At the DFT-r2SCAN level, YFeC (Imma) shows a field gradient Vzz (Y) of -9.14 ×10²¹ V/m², a field gradient's asymmetry (Y) of 0.24, a field gradient Vzz (Fe) of -8.83 ×10²¹ V/m², a field gradient's asymmetry (Fe) of 0.02, a field gradient Vzz (C) of -1.24 ×10²¹ V/m² and a field gradient's asymmetry (C) of 0.27.
At the DFT-r2SCAN level, Y₁₂Co₆Ga (Im3̄) shows a field gradient Vzz (Ga) of 0.00 ×10²¹ V/m².
At the r2SCAN+U+rVV10 level, MnGeBr₄ (C2/m) shows a field gradient Vzz (Mn) of 0.42 ×10²¹ V/m², a field gradient's asymmetry (Mn) of 0.28, a quadrupole coupling size (Mn) of 3.33 MHz, a highest NQR line (Mn) of 0.984 MHz, a field gradient Vzz (Ge) of 0.84 ×10²¹ V/m² and a field gradient's asymmetry (Ge) of 0.27.
According to DFT-r2SCAN, Ca₂Ni₆BP (R3̄m) has a field gradient Vzz (Ca) of -1.00 ×10²¹ V/m², a field gradient's asymmetry (Ca) of 0.00, a quadrupole coupling size (Ca) of 0.986 MHz, a highest NQR line (Ca) of 0.211 MHz, a field gradient Vzz (Ni) of -1.04 ×10²¹ V/m² and a field gradient's asymmetry (Ni) of 0.18.
At the DFT-r2SCAN level, Ac₂AgO₄ (I4/mmm) shows a field gradient Vzz (Ag) of 10.8 ×10²¹ V/m², a field gradient's asymmetry (Ag) of 0.00, a field gradient Vzz (Ac) of 4.78 ×10²¹ V/m² and a field gradient's asymmetry (Ac) of 0.00.
According to DFT-r2SCAN, Ag4ZnGa (Pnma) has a field gradient Vzz (Zn) of 3.05 ×10²¹ V/m², a field gradient's asymmetry (Zn) of 0.50, a quadrupole coupling size (Zn) of 9.01 MHz, a highest NQR line (Zn) of 2.59 MHz, a field gradient Vzz (Ga) of 4.88 ×10²¹ V/m² and a field gradient's asymmetry (Ga) of 0.44.
According to DFT-r2SCAN, Ba₆Si₂O (P2₁/c) has a field gradient Vzz (Si) of 1.12 ×10²¹ V/m², a field gradient's asymmetry (Si) of 0.68, a field gradient Vzz (O) of 1.17 ×10²¹ V/m², a field gradient's asymmetry (O) of 0.34, a quadrupole coupling size (O) of 0.724 MHz and a highest NQR line (O) of 0.213 MHz.
According to DFT-r2SCAN, Ti₂CoIr₂CuIn₂ (P4̄m2) has a field gradient Vzz (In) of -1.38 ×10²¹ V/m², a field gradient's asymmetry (In) of 0.80, a quadrupole coupling size (In) of 25.8 MHz and a highest NQR line (In) of 4.06 MHz.